DFT-HSE06 run on BiMn₃(IO₃)(SeO₃)₇ in P1 finished: volume of the conventional unit cell = 566.3 Å³, number of formula units Z = 1
DFT (LDA) run on CrMn₂Ni in Fm3̄m (remark: doubtful) finished: unit cell volume = 170.3 Å³, number of atoms in the cell = 16
r2SCAN+rVV10 run on B₉C₂N₉ in P1 finished: volume of the unit cell = 528.0 Å³, number of formula units Z = 3
Stillinger-Weber (force field) run on CdZnSeTe in P3m1 finished: volume of the unit cell (4 atoms) = 112.3 Å³
DFT-PBEsol run on NaLiRaSnS₄ in I4̄ finished: volume of the unit cell (16 atoms) = 402.3 Å³
DFT-r2SCAN run on PdAsN in P2₁3 finished: cell volume (Z = 4) = 161.5 Å³, volume per atom = 13.46 Å³
DFT-r2SCAN run on TiRhAl5 in P4/mmm finished: cell volume V = 111.6 Å³, number of atoms in the cell = 7
GFN1-xTB (tight binding) run on AlB3N4 in Imm2 (remark: doubtful: it relaxed to a cell whose proportions differ from the given one's by over 8%) finished: unit cell volume (16 atoms) = 184.1 Å³
PET-OMAD-S (machine-learned potential) run on CuO in P42/mmc finished: volume of the unit cell (Z = 2) = 42.69 Å³
SevenNet-0 (machine-learned potential) run on Ta₅Nb in P2/m finished: cell volume = 109.8 Å³, number of formula units Z = 1
SevenNet-0 (machine-learned potential) run on HfZr₅C₆ in P6/mmm finished: unit cell volume = 158.1 Å³, number of atoms in the cell = 12
DFT-r2SCAN run on Lu₃ZrHgTl₃ in R3̄m finished: cell volume V (hexagonal axes, 24 atoms) = 582.0 Å³
DFT-PBEsol run on Hf₃Sc₅In in Imm2 finished: unit-cell volume = 398.7 Å³, number of atoms in the cell = 18, volume per atom = 22.15 Å³
r2SCAN+rVV10 run on Pd₈Ge in I4/mmm finished: cell volume = 262.9 Å³, number of atoms in the cell = 18
PET-OMAD-S (machine-learned potential) run on Ga₂PN in P4/mmm finished: volume of the unit cell (4 atoms) = 52.99 Å³, volume per atom = 13.25 Å³
PET-OMat-S (machine-learned potential) run on Mn2Fe3Pd2Ni3 in P4/mmm finished: cell volume V = 126.9 Å³, number of formula units Z = 1